Computed values

La₃SbBi₂ in P-3m1, #164 by r2SCAN meta-GGA -> unit cell volume 218.4 Å³, number of formula units Z 1
AgLiCuS₂ in I-4m2, #119 by SevenNet-0 (machine-learned potential) -> unit cell volume (Z = 2) 165.1 Å³
SbI3Br2Cl6 in P-1 by r2SCAN+rVV10 -> volume of the unit cell 392.8 Å³, number of atoms in the cell 12
MgLu₂Al₇ in P-4m2, #115 by PET-OMat-S (machine-learned potential) -> conventional cell volume 201.5 Å³, number of atoms in the cell 10
Ti₆GaPb in P-6m2, #187 by PET-OMat-S (machine-learned potential) -> conventional cell volume (Z = 1) 140.7 Å³, volume per atom 17.59 Å³
ZnHgSeTe in Cm, #8 by SevenNet-l3i5 (machine-learned potential) -> volume of the conventional unit cell 481.2 Å³, number of atoms in the cell 16
PdBiTe in P2₁3, #198 by DFT (PBEsol) -> unit cell volume (12 atoms) 293.6 Å³
LiLaMgNiIn₂ in Cmcm, #63 by DFT (PBE) -> volume of the unit cell 561.1 Å³, number of formula units Z 4, volume per atom 23.38 Å³
Pr₃Pt₈Ga₃ in Immm, #71 by r2SCAN meta-GGA -> unit-cell volume (28 atoms) 544.6 Å³
SiS₂F₁₂ in R-3, #148 by r2SCAN+rVV10 -> unit-cell volume (hexagonal axes, 45 atoms) 582.3 Å³, volume per atom 12.94 Å³
NaAgCdAs₂ in I-4m2, #119 by r2SCAN meta-GGA -> volume of the unit cell (10 atoms) 225.7 Å³
Al in P6/mmm, #191 by MACE-MPA-0 (machine-learned potential) -> volume of the unit cell (3 atoms) 50.55 Å³
ScReB₄ in Cmmm, #65 by r2SCAN meta-GGA -> unit cell volume (24 atoms) 231.4 Å³
Nb in Fddd, #70 by r2SCAN meta-GGA -> unit cell volume (8 atoms) 146.8 Å³, volume per atom 18.35 Å³
SnGeSeTe in R3m by PET-OMAD-S (machine-learned potential) -> unit cell volume (hexagonal axes) 315.7 Å³, number of formula units Z 3, volume per atom 26.31 Å³
Al₃CuS₃Te₂ in P-62m, #189 by DFT-LDA -> conventional cell volume 241.2 Å³, number of atoms in the cell 9, volume per atom 26.80 Å³
elpasolite Cs₂NaYBr₆ by PBE+SOC -> cell volume V 1520 Å³, number of formula units Z 4
Ge2(OH)Br in Cm by r2SCAN+rVV10 -> volume of the conventional unit cell (10 atoms) 210.5 Å³, volume per atom 21.05 Å³
Ta4AlC3 in P63/mmc by BLYP -> unit cell volume 212.2 Å³, number of formula units Z 2, volume per atom 13.26 Å³
LaPt2In in R-3m by r2SCAN meta-GGA -> unit-cell volume (hexagonal axes) 269.3 Å³, number of formula units Z 3
ZrRuNiMg in F-43m, #216 by DFT-LDA -> unit cell volume (Z = 4) 238.3 Å³, volume per atom 14.89 Å³
Ca₃YLu₂Ir₆ in Cmmm, #65 by r2SCAN+rVV10 -> cell volume V 455.5 Å³, number of atoms in the cell 24, volume per atom 18.98 Å³
SbSeO in I4/mmm, #139 by r2SCAN+D3(BJ)-ATM -> unit-cell volume (12 atoms) 227.8 Å³
Sr2Si5N8 in Pnma by r2SCAN meta-GGA -> unit cell volume (Z = 4) 727.8 Å³
ZrMoWO₈ in P3m1, #156 by HSE06+D3 -> volume of the unit cell 183.2 Å³, number of atoms in the cell 11, volume per atom 16.65 Å³
TaCoSi in F-43m, #216 by PET-OMat-S (machine-learned potential) -> volume of the unit cell (12 atoms) 178.3 Å³
MgMoCu2 in P4/mmm by r2SCAN meta-GGA -> volume of the conventional unit cell 56.30 Å³, number of formula units Z 1
CsLa₅Ge₂Te₄ in P-3m1, #164 by r2SCAN meta-GGA -> volume of the conventional unit cell 437.0 Å³, number of atoms in the cell 12
Ta₄CrB₃ in I4/mcm, #140 by r2SCAN meta-GGA -> unit cell volume (32 atoms) 392.3 Å³
SnGe₃S₄ in Pm, #6 by PET-OMAD-S (machine-learned potential) -> cell volume V 166.1 Å³, number of formula units Z 1
CoIrSb₂Te₂ in P2₁, #4 by vdW-DF3-opt1 -> unit-cell volume 255.1 Å³, number of atoms in the cell 12, volume per atom 21.25 Å³
NbMoRuCo in Pmmm, #47 by DFT (PBE) -> unit cell volume 57.71 Å³, number of atoms in the cell 4